DFT results

tetragonal AgIn$_2$SbTe$_2$ (#119), start: HSE06 by G0W0 from HSE06 with spin-orbit coupling → class margin from G₀W₀ quasiparticle energies 0.47 eV, E$_{inv}$ (G0W0, negative for inverted bands) 0.47 eV